Calculated properties

compound	symmetry	method	result
HfZrN2	P3m1, #156	AM05	unit cell volume 138.3 Å³; number of formula units Z 3
W2MoSi6	C2/m, #12	PBEsol	unit cell volume (Z = 2) 239.9 Å³
Ra2LuPuO6	Fm-3m	r2SCAN+U	unit cell volume 659.2 Å³; number of formula units Z 4
Pt3Au	Pm-3m, #221	PBEsol	unit cell volume 61.79 Å³; number of atoms in the cell 4
BiAlPAs	Cc	PBEsol	unit cell volume 385.6 Å³; number of atoms in the cell 16
KCdAlSb2	Cmme	r2SCAN+rVV10	unit cell volume (20 atoms) 603.2 Å³
RaCN2	I4/mcm, #140	r²SCAN	unit cell volume (16 atoms) 282.6 Å³
Tl3In2Cl2Br3	Cm, #8	HSE06	unit cell volume (20 atoms) 730.9 Å³